Simulation summary

CuAlS₂ (dopant: Zn, doping density: 10^17.2/cm³, growth: 600 °C at anion share 1 and Cu share 0.8) by VASP (PBEsol) => log10 of the compensating charge per cm³ 15.07, supersaturation -0.637 eV